Calculated properties

LDA run on Mg3AsH3 (Pm-3m, #221) finished: cell volume = 115.6 Å³, number of formula units Z = 1, volume per atom = 16.52 Å³
PBE+U run on yttrium bismuth manganese oxide Y3BiMn4O14 (R-3m, #166) finished: unit cell volume (hexagonal axes, Z = 3) = 769.6 Å³, volume per atom = 11.66 Å³
r2SCAN run on GeSiTe2 (P63mc, #186) finished: conventional cell volume = 227.1 Å³, number of formula units Z = 2
MACE-MPA-0 (machine-learned potential) run on lutetium aluminum oxide LuAlO3 (R32, #155) finished: unit cell volume (hexagonal axes, 30 atoms) = 333.7 Å³